First-principles data

Compound	Symmetry	Case	Method	Result
Mn1 O6 Se2(001) surface	P2$_{1}$/c	outermost layer a half-occupied layer of Mn, subsurface O	r²SCAN+U	outer atoms move out from slab middle (Mn) -1.91 Å
Ca4 Ir1 O6(11$\bar{2}$0) surface	R$\bar{3}$c	outermost layer Ca$_{2}$O$_{2}$, subsurface Ca	r²SCAN	outer atoms move out from slab middle (O) -0.07 Å; outer atoms move out from slab middle (Ca) -0.29 Å
Li2 Nd2 Si3(100) surface	Cmcm	outermost layer Li2 Nd2 Si3, subsurface Li2 Nd2 Si3	r²SCAN	outer atoms move out from slab middle (Li) 0.23 Å; outer atoms move out from slab middle (Nd) -0.15 Å
Mg1 P2 Sn1(101) surface	I$\bar{4}$2d	outermost layer a half-occupied layer of P, subsurface Mg, P and Sn	r²SCAN	outer atoms move out from slab middle (P) -0.40 Å